According to r²SCAN+rVV10, PuBr2Cl4 (C2/m) has a magnitude of the Pu spin magnetic moment with spin-orbit coupling of 3.73 μ_B and a net spin magnetic moment including spin–orbit interaction of 3.86 μB per formula unit.

According to r²SCAN+rVV10 with HSE06 band edges, a V(S) center in Mo3Se4S2 (P3m1) (1b site at fractional coordinates 1/3, 2/3, 0.27, optimal growth conditions for forming this defect) has a defect formation enthalpy with the Fermi energy at midgap of 1.92 eV.

According to HSE06 + spin-orbit coupling, electrons in Bi2TeI (R-3m) has a Seebeck coefficient S at T = 300 K and doping concentration 1e+20 cm⁻³ of -33 μV/K and a Seebeck coefficient S at T = 300 K and doping concentration 1e+21 cm⁻³ of -20 μV/K.

At the r²SCAN+rVV10 level, the RbDyO2(10-11)/Ga2Te5(101) interface shows a work of separation of 1.11 J/m^2, a smallest cross-interface atomic separation of 1.84 Å and an interfacial dipole of -3.34 eV.

At the HSE06 level, Pb3CdSe4 (R-3m) shows a calculated bandgap energy of 0.89 eV.

According to r²SCAN, Ba2Pd3PtGa4 (P-4m2) has a 400–700 nm absorption cross section per volume of a sphere in water in the small-particle limit of 30 μm²/μm³ and a 700–1350 nm absorption cross section per volume of a sphere in water in the small-particle limit of 4.5 μm²/μm³.

At the r²SCAN level, VPt9Al2 (P4/mmm) shows a second-order elastic constant C11 of 357 GPa, a second-order elastic constant C12 of 197 GPa, a second-order elastic constant C13 of 198 GPa, a second-order elastic constant C33 of 355 GPa, a second-order elastic constant C44 of 115 GPa and a second-order elastic constant C66 of 120 GPa.

According to r²SCAN, MgHf2Cu6 (P6/mmm) has a magnitude of the Hf quadrupole coupling constant of 296 MHz, a highest zero-field quadrupole resonance frequency of the Hf nuclei of 63.4 MHz, a principal component of the electric field gradient at the copper site of 5.91 ×10²¹ V/m², an electric field gradient asymmetry η at the copper nucleus of 0.62, a magnitude of the Cu quadrupole coupling constant of 31.4 MHz and a highest zero-field quadrupole resonance frequency of the Cu nuclei of 16.7 MHz.